## C$_{32}$H$_{24}$Cl$_{2}$Cu$_{2}$N$_{4}$O$_{6}$ (P$\bar{1}$, #2)
r²SCAN+rVV10 shifted to the HSE06 gap results
long-wavelength refractive index: 1.81
high-frequency dielectric constant: 3.27
refractive index n (λ = 589 nm): 1.85
birefringence Δn at long wavelengths: 0.482
optical birefringence at 589 nm: 0.533
Abbe coefficient: 24

## Sn2P2S6 (P21/c), (010) surface, ending in S over S, from the bulk band edges
DFT-HSE06 results
valence band maximum below the vacuum level: 6.34 eV

## W$_{2}$EuTlO$_{8}$ (C2/c, #15)
DFT-HSE06 results
computed band gap: 2.67 eV

## Li4HfRuO6 (C2)
DFT-r2SCAN results
number of 5d electrons per hafnium atom in filled states: 1.8
hafnium 5d band centre (filled states only, valence band top at zero): -5.19 eV
number of 4d electrons per ruthenium atom in filled states: 5.9
ruthenium 4d band centre (filled states only, valence band top at zero): -4.10 eV
number of 2p electrons per oxygen atom in filled states: 5.1
oxygen 2p band centre (filled states only, valence band top at zero): -4.16 eV